- Al3Li [I4/mmm]: DFT (r2SCAN) solar absorptance α_s (flat surface) 20 %, localised surface plasmon Q factor (−ε_1/ε_2) for 250 nm light 3.32, R at 250 nm 83 %, visible light transmittance of a film 10 nm thick 8 %, reflectance difference between polarizations at 250 nm 0 points
- SrRh2P2 [I4/mmm]: DFT (r2SCAN) solar absorptance α_s (flat surface) 50 %, localised surface plasmon Q factor (−ε_1/ε_2) for 532 nm light 0.00, R at 532 nm 36 %, visible light transmittance of a film 10 nm thick 41 %, reflectance difference between polarizations at 532 nm 10 points
- GaS2Y2 [P4/nmm]: r²SCAN+rVV10 solar absorptance α_s (flat surface) 46 %, localised surface plasmon Q factor (−ε_1/ε_2) for 633 nm light 0.00, R at 633 nm 57 %, visible light transmittance of a film 10 nm thick 64 %, reflectance difference between polarizations at 633 nm 41 points
- GaGeSr [P-6m2]: DFT (r2SCAN) solar absorptance α_s (flat surface) 54 %, localised surface plasmon Q factor (−ε_1/ε_2) for 532 nm light 0.00, R at 532 nm 41 %, visible light transmittance of a film 10 nm thick 35 %, reflectance difference between polarizations at 532 nm 20 points
- B2Pd3Sr [P6/mmm]: DFT (r2SCAN) solar absorptance α_s (flat surface) 45 %, localised surface plasmon Q factor (−ε_1/ε_2) for 532 nm light 0.51, R at 532 nm 56 %, visible light transmittance of a film 10 nm thick 28 %, reflectance difference between polarizations at 532 nm 33 points
- B6Hf2Mo [R-3m]: DFT (r2SCAN) solar absorptance α_s (flat surface) 41 %, localised surface plasmon Q factor (−ε_1/ε_2) for 633 nm light 0.00, R at 633 nm 52 %, reflectance difference between polarizations at 633 nm 2 points, intermediate principal plasma energy normalized to the largest 1
- ThOCl [P4/nmm]: DFT (r2SCAN) solar absorptance α_s (flat surface) 68 %, visible light transmittance of a film 20 nm thick 61 %
- Zr3Cu4Si2 [P-62m]: DFT (r2SCAN) solar absorptance α_s (flat surface) 47 %, localised surface plasmon Q factor (−ε_1/ε_2) for 532 nm light 0.00, R at 532 nm 53 %, visible light transmittance of a film 10 nm thick 19 %, reflectance difference between polarizations at 532 nm 13 points, intermediate principal plasma energy normalized to the largest 0.87
- AuIn2Na [Cmcm]: DFT (r2SCAN) solar absorptance α_s (flat surface) 35 %, localised surface plasmon Q factor (−ε_1/ε_2) for 633 nm light 0.46, R at 633 nm 64 %, visible light transmittance of a film 10 nm thick 23 %
- YPt2B [P6222]: DFT (r2SCAN) solar absorptance α_s (flat surface) 47 %, localised surface plasmon Q factor (−ε_1/ε_2) for 633 nm light 0.00, R at 633 nm 51 %, visible light transmittance of a film 10 nm thick 26 %, reflectance difference between polarizations at 633 nm 1 points
- CuSSe [Pmn21]: DFT (r2SCAN) solar absorptance α_s (flat surface) 52 %, localised surface plasmon Q factor (−ε_1/ε_2) for 633 nm light 0.00, R at 633 nm 21 %
- Be13Lu [Fm-3c]: DFT (r2SCAN) solar absorptance α_s (flat surface) 45 %, localised surface plasmon Q factor (−ε_1/ε_2) for 555 nm light 0.00, R at 555 nm 49 %, visible light transmittance of a film 10 nm thick 27 %, reflectance difference between polarizations at 555 nm 0 points, intermediate principal plasma energy normalized to the largest 1
- PbTaS2 [P63/mmc]: DFT (r2SCAN) solar absorptance α_s (flat surface) 51 %, localised surface plasmon Q factor (−ε_1/ε_2) for 633 nm light 0.00, R at 633 nm 37 %, visible light transmittance of a film 10 nm thick 44 %
- Te4Zr5 [I4/m]: r²SCAN+rVV10 solar absorptance α_s (flat surface) 50 %, localised surface plasmon Q factor (−ε_1/ε_2) for 1064 nm light 0.05, R at 1064 nm 58 %, visible light transmittance of a film 10 nm thick 40 %, reflectance difference between polarizations at 1064 nm 4 points, intermediate principal plasma energy normalized to the largest 1
- HgPbSr [P63/mmc]: DFT (r2SCAN) solar absorptance α_s (flat surface) 40 %, localised surface plasmon Q factor (−ε_1/ε_2) for 300 nm light 0.28, R at 300 nm 39 %, visible light transmittance of a film 10 nm thick 24 %, reflectance difference between polarizations at 300 nm 37 points, intermediate principal plasma energy normalized to the largest 1
- Co2ScSi2 [I4/mmm]: DFT (r2SCAN) solar absorptance α_s (flat surface) 45 %, localised surface plasmon Q factor (−ε_1/ε_2) for 633 nm light 0.29, R at 633 nm 52 %, reflectance difference between polarizations at 633 nm 23 points, intermediate principal plasma energy normalized to the largest 0.69
- BaBi2Sb [P4/mmm]: DFT (r2SCAN) solar absorptance α_s (flat surface) 24 %, localised surface plasmon Q factor (−ε_1/ε_2) for 633 nm light 1.32, R at 633 nm 77 %, visible light transmittance of a film 10 nm thick 30 %
- B2ReY [Pnma], wavelength: 633, thickness: 10: DFT (r2SCAN) solar absorptance α_s (flat surface) 45 %, T_vis (10 nm film) 25 %, width of the spectral range with hyperbolic behavior 0.00 eV
- GaInMg5 [C2/m]: DFT (r2SCAN) solar absorptance α_s (flat surface) 26 %, localised surface plasmon Q factor (−ε_1/ε_2) for 250 nm light 3.37, R at 250 nm 82 %, visible light transmittance of a film 10 nm thick 12 %, reflectance difference between polarizations at 250 nm 1 points, intermediate principal plasma energy normalized to the largest 0.91
- Mg2Pd2Sr [I4/mmm]: DFT (r2SCAN) solar absorptance α_s (flat surface) 32 %, localised surface plasmon Q factor (−ε_1/ε_2) for 633 nm light 1.04, R at 633 nm 70 %, visible light transmittance of a film 10 nm thick 40 %, reflectance difference between polarizations at 633 nm 3 points, intermediate principal plasma energy normalized to the largest 0.90
- BaGe5 [Imma]: DFT (r2SCAN) solar absorptance α_s (flat surface) 41 %, localised surface plasmon Q factor (−ε_1/ε_2) for 800 nm light 0.00, R at 800 nm 59 %, visible light transmittance of a film 10 nm thick 18 %
- CsNbTaTe4 [Pmm2]: DFT (r2SCAN) solar absorptance α_s (flat surface) 70 %, localised surface plasmon Q factor (−ε_1/ε_2) for 633 nm light 0.00, R at 633 nm 31 %, visible light transmittance of a film 10 nm thick 54 %
- BNb2Sn [P63/mmc]: DFT (r2SCAN) solar absorptance α_s (flat surface) 48 %, localised surface plasmon Q factor (−ε_1/ε_2) for 633 nm light 0.00, R at 633 nm 42 %
- LuS6Zr3 [C2/m]: DFT (r2SCAN) solar absorptance α_s (flat surface) 59 %, visible light transmittance of a film 200 nm thick 2 %